With r2SCAN+rVV10, we obtain for a film of Al(100) on Mo2N(001) a work of separation of 2.82 J m⁻², a shortest distance across the interface of 2.14 angstrom and a contact potential across the interface of 0.627 eV.